At the PW91 level, FLi₂ (space group No. 164) (cell parameters taken from Ag₂F) shows a mean density of states in a window of roughly ±0.2 eV centred on EF of 0.145 states/eV per atom.

According to PBEsol, GaGeLi (space group No. 216) (cell parameters taken from LiAlGe) has a mean density of states in a window of roughly ±0.2 eV centred on EF of 0.033 states/eV per atom.